Cu2ZnGeTe2S2 in Fmm2 (at 300 K) was studied in r2SCAN meta-GGA, where its a-axis lattice thermal conductivity equals 6.1 W m-1 K-1, its κ_L,b equals 6.5 W m-1 K-1 and its lattice thermal conductivity κ_l in the c direction equals 4.7 W m-1 K-1.